Calculated properties

r2SCAN meta-GGA predicts that rhombohedral IrO6ScSr3 [R-3c] has a bulk elastic modulus of 125 GPa. MACE-MPA-0 (machine-learned potential) gives tetragonal AlHf2Ta [P4/mmm] a bulk elastic modulus of 152 GPa. r2SCAN+U gives orthorhombic H3NiO7STb [Pnma] a bulk elastic modulus of 83 GPa. r2SCAN meta-GGA gives orthorhombic PdS4Sc6 [Cmcm] a bulk elastic modulus of 99 GPa. r2SCAN meta-GGA gives pyrochlore lutetium digermanate [Fd-3m] a bulk elastic modulus of 226 GPa. r2SCAN meta-GGA predicts that trigonal CNZr6 [P-31c] has a bulk elastic modulus of 132 GPa. r2SCAN meta-GGA gives monoclinic Ca3P4Zn2 [C2/m] a bulk elastic modulus of 65 GPa. r2SCAN meta-GGA gives monoclinic Ga4Mg3Rh2 [C2/m] a bulk elastic modulus of 101 GPa. r2SCAN meta-GGA gives Ni4Ag2Si7 [C2/m] a bulk elastic modulus of 153 GPa. r2SCAN meta-GGA predicts that tetragonal Al4Ca2MgPt3 [P-4m2] has a bulk elastic modulus of 94 GPa. r2SCAN+rVV10 gives monoclinic CsTa3Te3 [P2_1/m] a bulk elastic modulus of 29 GPa. r2SCAN meta-GGA predicts that orthorhombic Ge2LaPd [Cmcm] has a bulk elastic modulus of 97 GPa. PET-MAD-S 1.6 (machine-learned potential) gives rhombohedral Bi4Ir4S3Se [R3] a bulk elastic modulus of 131 GPa. r2SCAN meta-GGA predicts that rhombohedral BaNb2O11P2 [R-3m] has a bulk elastic modulus of 86 GPa. r2SCAN meta-GGA gives BaNbO3 [P63/mmc] a bulk elastic modulus of 132 GPa. r2SCAN meta-GGA predicts that hexagonal Mn6Si6Zr [P6/mmm] has a bulk elastic modulus of 173 GPa. PET-OMAD-S (machine-learned potential) gives orthorhombic InN2Sc [Pmmn] a bulk elastic modulus of 177 GPa. r2SCAN meta-GGA predicts that tetragonal CCo2MgRh [P4/mmm] has a bulk elastic modulus of 172 GPa. r2SCAN meta-GGA predicts that cubic Lu7SbSe7 [F-43m] has a bulk elastic modulus of 74 GPa. r2SCAN+rVV10 predicts that rhombohedral KBiS2 (potassium bismuth disulfide) [R-3m] has a bulk elastic modulus of 45 GPa. r2SCAN meta-GGA gives monoclinic AlNO2Si [Cc] a bulk elastic modulus of 119 GPa. r2SCAN meta-GGA predicts that cubic AgTe2 [Pa-3] has a bulk elastic modulus of 46 GPa. r2SCAN meta-GGA predicts that monoclinic NiPdY2 [P2_1/m] has a bulk elastic modulus of 84 GPa. r2SCAN+U predicts that rhombohedral Ba12Ni11O33 [R32] has a bulk elastic modulus of 100 GPa. r2SCAN meta-GGA gives rhombohedral HgPb2Sr4 [R-3m] a bulk elastic modulus of 28 GPa. r2SCAN meta-GGA predicts that orthorhombic RhScZr [Cmcm] has a bulk elastic modulus of 106 GPa. r2SCAN meta-GGA predicts that orthorhombic Ba4Pd3Si [Pmm2] has a bulk elastic modulus of 28 GPa. r2SCAN meta-GGA predicts that Ti6SnBi [Pm-3] has a bulk elastic modulus of 108 GPa. r2SCAN meta-GGA gives monoclinic Ba2CuMoO6 [C2/m] a bulk elastic modulus of 109 GPa. vdW-DF2 gives RbTlHg2Sb2 [P-3m1] (on the lattice of CsTlHg2Sb2) a bulk elastic modulus of 15 GPa. r2SCAN meta-GGA predicts that trigonal Cr2MgO8Sr [P-3m1] has a bulk elastic modulus of 69 GPa. PET-OMAD-S (machine-learned potential) gives cubic AuCaCuLa [F-43m] a bulk elastic modulus of 58 GPa.